First-principles data

According to r²SCAN, BaCuIn2Sn (I4mm) has a reflectivity at 450 nm of 62 %, a reflectivity at 550 nm of 57 %, a reflectivity at 633 nm of 58 % and a reflectivity at 650 nm of 57 %. At the HSE level, Cs3Sc2NpTe6 (C2/m) shows a calculated min. direct gap of 1.57 eV. According to r²SCAN+rVV10, La5Sn2Bi2 (Cmce) has a density of states at the Fermi level of 0.68 per eV per atom. At the r²SCAN level, Na2MnSn2S6 (C2/m) shows an a-axis electron effective mass of 0.58 m₀, an electron effective mass along b of 0.75 m₀ and an effective mass of electrons along the ab-plane normal of 2.1 m₀. According to r²SCAN+rVV10, CaLaRh (R-3m) has an atomic volume of 31.3 Å3/atom. At the r²SCAN+U level, Li4Ni3Sn3Nb2O16 (Cm) shows a bulk elastic modulus of 135 GPa. According to r²SCAN, RbAg2ZnF5 (Immm) has an electron DOS effective mass of 0.48 m₀, a CB effective density of states at 300 K of 8.4e+18 cm⁻³, an energy offset of the second conduction band from the first of 4.19 eV, a hole effective mass of 4.2 m₀, a mh* (DOS) of 8.6 m₀ and a NV (300 K) of 6.4e+20 cm⁻³. At the r²SCAN level, LaBi5O9 (Cm) shows a Bi–O nearest-neighbor distance of 2.04 Å and a La–O nearest-neighbor distance of 2.48 Å. At the r²SCAN+U level, Sr3CoIrO6 (C2/c) shows a mean onsite force constant of the strontium atoms of 123 N/m, a mean onsite force constant of the cobalt atoms of 118 N/m, a mean onsite force constant of the iridium atoms of 632 N/m and a mean onsite force constant of the oxygen atoms of 165 N/m. At the r²SCAN level, HfCo4Zn8 (I4/mmm) shows a magnetic polarization J of 0.39 T and a spin polarization at the Fermi level of -11 %. Experiment gives BiOF (P4/nmm) a band gap of 3.6 eV (approximate value). According to r²SCAN, zavaritskite (bismuth oxide fluoride) has a calculated bandgap of 3.07 eV. According to r²SCAN+rVV10, neutral V_As in CdInAsS (R3m) (As-rich regime) has a formation energy before geometry optimization of 2.85 eV. According to HSE, Al2Ga2SbAs3 (Pmm2) ((001) biaxial strain, ε = +0.75%) has an atomic volume of 24.6 Å3/atom. At the r²SCAN+D3(BJ)-ATM level, Hf3AuN (Pm-3m) ((110) biaxial strain, ε = -1%) shows a near-Fermi-level density of states (DOS, window half-width ≈ 0.2 eV) of 0.498 states/eV per atom, an elastic strain energy of 3.395 meV/atom and a mean biaxial stress (tension positive) of -3.340 GPa. According to r²SCAN, disodium phosphate (Na2HPO4) (P21/c) has a me* of 0.51 m₀. According to r²SCAN+rVV10, ThMnPo3 (Cmcm) has a density ρ of 9.50 g/cm3, an energy above the convex hull of competing phases of -15 meV/atom and an atomisation energy per atom of 4.20 eV atom⁻¹. According to HSE, Nb_Zr in amorphous Zr2Al2O7 (remark: this method missed its lab check; a learned potential made the glass) has a std. dev. over sites, vertical level vs. VBM, +1 → 0 of 0.21 eV, a std. dev. over sites, vertical level vs. VBM, 0 → +1 of 0.25 eV and a std. dev. over sites, vertical level vs. VBM, -1 → 0 of 0.45 eV. According to r²SCAN with HSE06 band edges, O_i in barium metaniobate (BaNb2O6) (Pbam) has a (+2/0) CTL above the VBM of 1.22 eV, a (+2/0) CTL below the CBM of 2.86 eV, a (0/-2) CTL above the VBM of 2.05 eV and a (0/-2) CTL below the CBM of 2.03 eV. According to r²SCAN, BiRuS (P21/c) has a binding energy Eb of the Frohlich hole polaron of 6 meV and a large-polaron binding energy for electrons of 6 meV. At the r²SCAN level, a dilute Rh impurity in La2Ni2In (Pbam) (remark: it replaces Ni) shows a ΔH_soln (at solute saturation) of 0.11 eV and a volume change of 2.8 Å³ per solute atom. At the r²SCAN level, MgGa2SnN4 (Pmn21) shows a density ρ of 5.58 g/cm3, an energy above the convex hull of competing phases of 20 meV/atom and an atomisation energy per atom of 4.26 eV atom⁻¹. At the PBEsol+DMFT level, MoPt (Pmma) (+3.6% shear deformation between [010] and [001]) shows a largest persistent d-electron local moment in the paramagnet of 0.016 μ_B, a largest instantaneous d-shell magnetic moment of 1.758 μ_B and a m*/m_band of 1.083. At the r²SCAN+rVV10 level, EuYAgTe3 (Cmcm) shows a magnetic polarization J of 0.46 T. According to r²SCAN, Ca12Pd6Bi (Im-3) has a plasma frequency of 2.02 eV, a root-mean-square Fermi velocity of 2.90 ×10⁵ m/s and a ρ0λ product of 39.4 ×10⁻¹⁶ Ω m².